Y2CoIrSi4 [Amm2] / r2SCAN / number of 3p electrons per silicon atom in filled states 2.9 / centre of gravity of the occupied Si 3p states with respect to the Fermi energy -3.79 eV
Ba4P3 [Pbam] / r2SCAN+rVV10 / number of 5p electrons per barium atom in filled states 6.0 / DOS-weighted average of E − E_VBM over occupied Ba 5p states -13.19 eV / number of 3p electrons per phosphorus atom in filled states 4.8 / DOS-weighted average of E − E_VBM over occupied P 3p states -1.19 eV
KInSe2O6 [Pnma] / r2SCAN / number of 3p electrons per potassium atom in filled states 6.0 / DOS-weighted average of E − E_VBM over occupied K 3p states -11.02 eV / number of 5s electrons per indium atom in filled states 0.5 / DOS-weighted average of E − E_VBM over occupied In 5s states -5.67 eV / number of 5p electrons per indium atom in filled states 0.8 / DOS-weighted average of E − E_VBM over occupied In 5p states -4.14 eV
Rh6CrMo3 [P2_1/m] / r2SCAN / number of 4d electrons per molybdenum atom in filled states 5.1 / centre of gravity of the occupied Mo 4d states with respect to the Fermi energy -2.84 eV / number of 3d electrons per chromium atom in filled states 4.9 / centre of gravity of the occupied Cr 3d states with respect to the Fermi energy -2.17 eV / number of 4d electrons per rhodium atom in filled states 8.2 / centre of gravity of the occupied Rh 4d states with respect to the Fermi energy -3.22 eV
CoHf3C [Cmcm] / r2SCAN / number of 5d electrons per hafnium atom in filled states 3.0 / centre of gravity of the occupied Hf 5d states with respect to the Fermi energy -2.14 eV / number of 3d electrons per cobalt atom in filled states 7.8 / centre of gravity of the occupied Co 3d states with respect to the Fermi energy -1.91 eV / number of 2p electrons per carbon atom in filled states 3.4 / centre of gravity of the occupied C 2p states with respect to the Fermi energy -3.07 eV
C12H36AgBiI12N4 [P-1] / r2SCAN+rVV10 / number of 4d electrons per silver atom in filled states 9.9 / DOS-weighted average of E − E_VBM over occupied Ag 4d states -2.80 eV / number of 6s electrons per bismuth atom in filled states 2.0 / DOS-weighted average of E − E_VBM over occupied Bi 6s states -10.53 eV / number of 6p electrons per bismuth atom in filled states 2.1 / DOS-weighted average of E − E_VBM over occupied Bi 6p states -3.35 eV
Pd4EuNa [F-43m] / r2SCAN / number of 5d electrons per europium atom in filled states 1.6 / centre of gravity of the occupied Eu 5d states with respect to the Fermi energy -2.47 eV / number of 4f electrons per europium atom in filled states 6.7 / centre of gravity of the occupied Eu 4f states with respect to the Fermi energy -0.23 eV / number of 4d electrons per palladium atom in filled states 9.3 / centre of gravity of the occupied Pd 4d states with respect to the Fermi energy -2.56 eV
Ce3Au6Sn5 [Pmmn] / r2SCAN / number of 5d electrons per cerium atom in filled states 2.2 / centre of gravity of the occupied Ce 5d states with respect to the Fermi energy -2.64 eV / number of 4f electrons per cerium atom in filled states 1.2 / centre of gravity of the occupied Ce 4f states with respect to the Fermi energy -0.53 eV / number of 5d electrons per gold atom in filled states 9.6 / centre of gravity of the occupied Au 5d states with respect to the Fermi energy -4.99 eV
AgTl2AsSe4 [P1] / r2SCAN+rVV10 / number of 6s electrons per thallium atom in filled states 1.9 / DOS-weighted average of E − E_VBM over occupied Tl 6s states -4.53 eV / number of 6p electrons per thallium atom in filled states 1.1 / number of 4d electrons per silver atom in filled states 9.8 / DOS-weighted average of E − E_VBM over occupied Ag 4d states -3.59 eV / number of 4s electrons per arsenic atom in filled states 1.5
Cu6La2Ba4O13 [Fmmm] / r2SCAN+U / number of 3d electrons per copper atom in filled states 9.2 / DOS-weighted average of E − E_VBM over occupied Cu 3d states -3.63 eV / number of 2p electrons per oxygen atom in filled states 5.1 / DOS-weighted average of E − E_VBM over occupied O 2p states -2.16 eV
C6H8N2O [P2_1/c] / r2SCAN+rVV10 / number of 2p electrons per carbon atom in filled states 2.6 / DOS-weighted average of E − E_VBM over occupied C 2p states -5.38 eV / number of 1s electrons per hydrogen atom in filled states 0.6 / DOS-weighted average of E − E_VBM over occupied H 1s states -5.50 eV / number of 2p electrons per oxygen atom in filled states 4.7 / DOS-weighted average of E − E_VBM over occupied O 2p states -3.35 eV
In4Rh2Hf5 [Pbam] / r2SCAN / number of 5d electrons per hafnium atom in filled states 3.0 / centre of gravity of the occupied Hf 5d states with respect to the Fermi energy -2.43 eV / number of 4d electrons per rhodium atom in filled states 8.3 / centre of gravity of the occupied Rh 4d states with respect to the Fermi energy -3.38 eV / number of 5s electrons per indium atom in filled states 1.0 / centre of gravity of the occupied In 5s states with respect to the Fermi energy -6.52 eV
NiLaGe2 [Cmcm] / r2SCAN / number of 5d electrons per lanthanum atom in filled states 2.2 / centre of gravity of the occupied La 5d states with respect to the Fermi energy -2.71 eV / number of 4f electrons per lanthanum atom in filled states 0.2 / centre of gravity of the occupied La 4f states with respect to the Fermi energy -1.78 eV / number of 3d electrons per nickel atom in filled states 8.9 / centre of gravity of the occupied Ni 3d states with respect to the Fermi energy -2.14 eV
Ru2ThB2 [Fddd] / r2SCAN / number of 2p electrons per boron atom in filled states 2.3 / centre of gravity of the occupied B 2p states with respect to the Fermi energy -3.62 eV
EuPb3I8 [R-3m] / r2SCAN+rVV10 / number of 5p electrons per iodine atom in filled states 5.3 / DOS-weighted average of E − E_VBM over occupied I 5p states -3.71 eV
GaNi2La4Ge4 [C2/m] / r2SCAN / number of 4s electrons per gallium atom in filled states 1.2 / centre of gravity of the occupied Ga 4s states with respect to the Fermi energy -5.85 eV / number of 4p electrons per gallium atom in filled states 1.9 / centre of gravity of the occupied Ga 4p states with respect to the Fermi energy -1.76 eV / number of 4s electrons per germanium atom in filled states 1.4 / centre of gravity of the occupied Ge 4s states with respect to the Fermi energy -8.44 eV